## non-crystalline Ca<sub>10</sub>Mg<sub>10</sub>Si<sub>20</sub>O<sub>60</sub> (at.%), Fe atom occupying a Mg site (FeMg)
HSE06 results
remark: this method failed its lab check; a learned potential made the glass; HSE06 spreads holes too much in silica
standard deviation of the thermodynamic transition level ε(+1/0) with respect to the VBM, over sites: 0.34 eV
standard deviation of the thermodynamic transition level ε(0/-1) with respect to the VBM, over sites: 0.36 eV

## non-crystalline Hf<sub>33.33</sub>O<sub>66.67</sub> (at.%), B interstitial defect (B<sub>i</sub>)
HSE06 results
remark: this method failed its lab check; a learned potential made the glass
standard deviation of the thermodynamic transition level ε(+3/+2) with respect to the VBM, over sites: 0.27 eV
standard deviation of the thermodynamic transition level ε(+2/+1) with respect to the VBM, over sites: 0.57 eV
standard deviation of the thermodynamic transition level ε(+3/+1) with respect to the VBM, over sites: 0.30 eV

## non-crystalline W<sub>25</sub>O<sub>75</sub> (at.%), Cu interstitial defect (Cu<sub>i</sub>)
HSE06 results
remark: this method failed its lab check; a learned potential made the glass
standard deviation of the thermodynamic transition level ε(+2/+1) with respect to the VBM, over sites: 0.26 eV

## non-crystalline Zr<sub>18.18</sub>Al<sub>18.18</sub>O<sub>63.64</sub> (at.%), P atom occupying an Al site (PAl)
HSE06 results
remark: this method failed its lab check; a learned potential made the glass; the carrier often lies away from the defect
standard deviation of the thermodynamic transition level ε(+2/+1) with respect to the VBM, over sites: 0.26 eV
standard deviation of the thermodynamic transition level ε(+1/0) with respect to the VBM, over sites: 0.56 eV